Computed values

monoclinic BaSrHfZrO₆ [P2/m] | MACE-MPA-0+D3(BJ) (machine-learned potential) | unit cell volume (10 atoms): 144.9 Å³
hexagonal MoCu₂ [P6/mmm] | EAM (force field) | volume of the unit cell (Z = 1): 41.70 Å³ | volume per atom: 13.90 Å³
orthorhombic ordered W₀.₅Mo₀.₅O₃ [Amm2] | revPBE | cell volume V (16 atoms): 236.9 Å³ | volume per atom: 14.81 Å³
Nb3WMo4 [P4/mmm] | DFT-HSE06 | volume of the conventional unit cell: 129.8 Å³ | number of formula units Z: 1
hexagonal CsBa₆Zr₇O₂₁ [P6₃/mmc] | DFT-r2SCAN | volume of the conventional unit cell: 1070 Å³ | number of formula units Z: 2
orthorhombic Mg₂VCr₂O₈ [Cmce] | PBE+U | unit cell volume: 582.9 Å³ | number of atoms in the cell: 52
orthorhombic Ba₃AlHO₄ [Pnma] | DFT-r2SCAN | conventional cell volume (Z = 4): 621.7 Å³
InGe4SeI2 [P-3m1] | r2SCAN+rVV10 | unit-cell volume: 462.7 Å³ | number of atoms in the cell: 16
YCr(BO3)2 [R-3] | r2SCAN+U+rVV10 | cell volume (hexagonal axes, 30 atoms): 303.3 Å³
MoSbO4 [I41md] | r2SCAN+U | unit cell volume: 288.7 Å³ | number of formula units Z: 4
trigonal YCoTeSe [P3m1] | PET-OMat-S (machine-learned potential) (remark: doubtful: it relaxed to a cell whose proportions differ from the given one's by over 8%) | volume of the unit cell (Z = 1): 94.91 Å³
NaMgSb [P4/nmm] | DFT-PBEsol | unit cell volume: 162.2 Å³ | number of formula units Z: 2
cubic Ba₂ZrTiO₆ [Fm3̄m] | SevenNet-0+D3(BJ) (machine-learned potential) | cell volume (40 atoms): 557.4 Å³
trigonal CsCr₆Ge₅Te₁₈ [P3̄m1] | r2SCAN+rVV10 | cell volume V (30 atoms): 1003 Å³
Y4NiGa3 [Imm2] | SevenNet-l3i5 (machine-learned potential) | volume of the unit cell (16 atoms): 372.1 Å³
defect chalcopyrite ZnIn₂Te₄ | DFT-r2SCAN | cell volume V: 480.8 Å³ | number of formula units Z: 2